First-principles data

InNbZr2 [P4/mmm, #123] by DFT-LDA → electronic density of states near the Fermi level (within about 0.2 eV) 0.980 states/eV per atom, average v_F 3.497 10⁵ m/s
P4/mmm NbRu(110)/Cc Cu2GeSe3(010) Schottky contact by r2SCAN+rVV10 with HSE06 band edges (remark: this method failed a lab check: a barrier's change between two metals on one substrate) → Schottky barrier Φ_n -0.100 eV, Schottky barrier Φ_p 0.583 eV